Computed values

## Au2InSn (#123)
PBEsol results
volume of the unit cell (4 atoms): 82.67 Å³
volume per atom: 20.67 Å³

## Sr5PtCdTl (Ima2)
r2SCAN results
volume of the unit cell: 1143 Å³
number of formula units Z: 4
volume per atom: 35.71 Å³

## YZr5In6 (Immm)
r2SCAN results
volume of the unit cell (24 atoms): 541.7 Å³
volume per atom: 22.57 Å³

## Ba8ZnHg3O12 (P1)
HSE06 results
volume of the unit cell: 457.3 Å³
number of atoms in the cell: 24

## AuSeO3 (#11)
SevenNet-0 (machine-learned potential) results
volume of the unit cell (20 atoms): 288.8 Å³

## Mg2AgAu (#225)
PET-MAD-S 1.6 (machine-learned potential) results
volume of the unit cell: 281.4 Å³
number of atoms in the cell: 16

## NaLiMnCl6 (#149)
r2SCAN+U results
volume of the unit cell: 204.4 Å³
number of formula units Z: 1
volume per atom: 22.71 Å³

## copper(I) aluminate (#123)
LDA results
volume of the unit cell (4 atoms): 39.97 Å³

## ZrVGe2 (#71)
r2SCAN results
volume of the unit cell (48 atoms): 801.6 Å³

## zinc-blende cadmium telluride (#216)
MN15 results
volume of the unit cell (8 atoms): 275.5 Å³

## Ba2I3Br (#164)
r2SCAN results
volume of the unit cell: 241.5 Å³
number of formula units Z: 1

## V2MoMn (#123)
SevenNet-0 (machine-learned potential) results
volume of the unit cell (Z = 1): 52.83 Å³

## CoF3 (C2/c)
r2SCAN+U results
volume of the unit cell: 192.2 Å³
number of formula units Z: 4

## Ni2Cu5 (#12)
MACE-MPA-0 (machine-learned potential) results
volume of the unit cell: 163.2 Å³
number of atoms in the cell: 14

## KBBr3 (#14)
r2SCAN+rVV10 results
volume of the unit cell: 546.2 Å³
number of atoms in the cell: 20
volume per atom: 27.31 Å³

## YNb2Ru3 (#123)
PET-OMat-S (machine-learned potential) results
volume of the unit cell: 105.0 Å³
number of formula units Z: 1

## Cd3SeC3 (#187)
revTPSS results
volume of the unit cell: 115.9 Å³
number of formula units Z: 1

## Ag2CdP2S6 (#15)
HSE06+D3 results
volume of the unit cell (44 atoms): 960.8 Å³

## Al3GaO6 (#146)
MACE-MPA-0 (machine-learned potential) results
volume of the unit cell (hexagonal axes): 270.9 Å³
number of formula units Z: 3

## Al2Ga2As3Sb (#38)
HSE06 results
volume of the unit cell: 389.8 Å³
number of formula units Z: 2

## Nb4Mo8IrRh3 (#8)
HSE06 results
volume of the unit cell: 499.5 Å³
number of formula units Z: 2

## ThIn3 (I4/mmm)
r2SCAN results
volume of the unit cell (8 atoms): 214.6 Å³

## VWO5 (Pmn21)
SevenNet-l3i5 (machine-learned potential) results
volume of the unit cell (Z = 2): 187.9 Å³

## MgNiRuO4 (Imma)
r2SCAN+U results
volume of the unit cell (28 atoms): 305.5 Å³